DFT results

Within SevenNet-0 (machine-learned potential), Ta$_{2}$W [Fmmm, orthorhombic] is found to have a unit-cell volume of 210.6 Å³, a number of atoms in the cell of 12 and a volume per atom of 17.55 Å³.
InBi2 [P-3m1] was studied in r2SCAN+rVV10, where its unit-cell volume (3 atoms) equals 94.47 Å³.
Bi$_{4}$Cl$_{4}$S$_{2}$SeTe [Cm, monoclinic] was studied in PET-OMAD-S+D3(BJ) (machine-learned potential), where its unit-cell volume (Z = 2) equals 658.3 Å³ and its volume per atom equals 27.43 Å³.
Within DFT (PBEsol), GaAl3N4 [Pmm2] is found to have a unit-cell volume of 80.89 Å³ and a number of formula units Z of 1.
Ag3AsS4 [I-42m] was studied in r2SCAN meta-GGA, where its unit-cell volume (16 atoms) equals 363.8 Å³.
Within r2SCAN meta-GGA, CrMoTi$_{2}$ [F$\bar{4}$3m, cubic] is found to have a unit-cell volume of 241.9 Å³ and a number of formula units Z of 4.
AlInNSb [P3m1, trigonal] was studied in SevenNet-l3i5 (machine-learned potential), where its unit-cell volume (4 atoms) equals 89.90 Å³.
Nb$_{4}$Ru$_{6}$Ta$_{3}$ [R$\bar{3}$m, rhombohedral] was studied in r2SCAN meta-GGA, where its unit-cell volume (hexagonal axes) equals 631.8 Å³ and its number of formula units Z equals 3.
Within r2SCAN meta-GGA, BaNNbO$_{2}$ [Pmc2$_{1}$, orthorhombic] is found to have a unit-cell volume of 144.5 Å³ and a number of formula units Z of 2.
Within r2SCAN meta-GGA, AlInP$_{2}$ [P$\bar{4}$m2, tetragonal] is found to have a unit-cell volume (4 atoms) of 91.84 Å³ and a volume per atom of 22.96 Å³.
Hf$_{2}$Ir$_{3}$LuSn$_{3}$ [Imm2, orthorhombic] was studied in r2SCAN meta-GGA, where its unit-cell volume (Z = 2) equals 390.1 Å³.
CdMg$_{4}$O$_{5}$ [I$\bar{4}$m2, tetragonal] was studied in PET-OMAD-S+D3(BJ) (machine-learned potential), where its unit-cell volume equals 249.4 Å³, its number of atoms in the cell equals 20 and its volume per atom equals 12.47 Å³.
NaTlCO3 [C2/m] was studied in r2SCAN meta-GGA, where its unit-cell volume equals 338.6 Å³ and its number of atoms in the cell equals 24.
AgAl$_{6}$RhRu$_{2}$ [Amm2, orthorhombic] was studied in PET-OMat-S (machine-learned potential), where its unit-cell volume equals 287.8 Å³, its number of formula units Z equals 2 and its volume per atom equals 14.39 Å³.
Within vdW-DF-cx, AuH$_{4}$Li$_{4}$Pt$_{3}$ [P4/mmm, tetragonal] is found to have a unit-cell volume (12 atoms) of 118.9 Å³.
CuPb$_{3}$Zr$_{5}$ [P6$_{3}$/mcm, hexagonal] was studied in MACE-MPA-0 (machine-learned potential), where its unit-cell volume equals 401.4 Å³, its number of atoms in the cell equals 18 and its volume per atom equals 22.30 Å³.
Within r2SCAN meta-GGA, Cu3In5Sn [P3m1] is found to have a unit-cell volume of 188.4 Å³, a number of formula units Z of 1 and a volume per atom of 20.93 Å³.
C$_{10}$H$_{6}$I$_{6}$N$_{2}$O$_{2}$ [P$\bar{1}$, triclinic] was studied in rVV10, where its unit-cell volume equals 464.6 Å³ and its number of atoms in the cell equals 26.
Be$_{3}$HgTe$_{4}$ [P$\bar{4}$3m, cubic] was studied in r2SCAN meta-GGA, where its unit-cell volume (Z = 1) equals 205.0 Å³.
Ge$_{7}$Pb$_{4}$Sn [P3m1, trigonal] was studied in DFT (PBEsol), where its unit-cell volume (12 atoms) equals 351.7 Å³.
AuBiSeTe [R3m, rhombohedral] was studied in PET-OMAD-S (machine-learned potential), where its unit-cell volume (hexagonal axes) equals 303.4 Å³ and its number of atoms in the cell equals 12.
rock-salt PSc was studied in PET-OMat-S (machine-learned potential), where its unit-cell volume equals 150.6 Å³, its number of atoms in the cell equals 8 and its volume per atom equals 18.83 Å³.
Within r2SCAN+rVV10, SrAuBi [P63mc] is found to have a unit-cell volume (6 atoms) of 174.8 Å³.
Within r2SCAN+rVV10, In2AsN [P21] is found to have a unit-cell volume of 1726 Å³ and a number of atoms in the cell of 80.
Within r2SCAN+D4, N2O3 [P21/m] is found to have a unit-cell volume (Z = 2) of 146.1 Å³ and a volume per atom of 14.61 Å³.
AlB2-type B$_{2}$Mg was studied in DFT (PBE), where its unit-cell volume equals 28.86 Å³ and its number of atoms in the cell equals 3.
Within PET-OMat-S (machine-learned potential), Ca$_{2}$IrZn$_{6}$ [P$\bar{3}$m1, trigonal] is found to have a unit-cell volume of 166.3 Å³, a number of atoms in the cell of 9 and a volume per atom of 18.48 Å³.
LaTe [P6$_{3}$/mmc, hexagonal] was studied in r2SCAN+rVV10, where its unit-cell volume (4 atoms) equals 138.0 Å³.
Within SevenNet-0 (machine-learned potential), Ni$_{3}$S$_{2}$Sn$_{2}$ [R$\bar{3}$m, rhombohedral] is found to have a unit-cell volume (hexagonal axes) of 350.3 Å³ and a number of formula units Z of 3.
AgInTe$_{3}$Zn [Cc, monoclinic] was studied in r2SCAN+rVV10, where its unit-cell volume (24 atoms) equals 757.4 Å³.
NaMo2O5 [C2/m] was studied in r2SCANh, where its unit-cell volume equals 374.7 Å³ and its number of formula units Z equals 4.
Within r2SCAN+rVV10, rock-salt PuTe is found to have a unit-cell volume of 249.2 Å³ and a number of formula units Z of 4.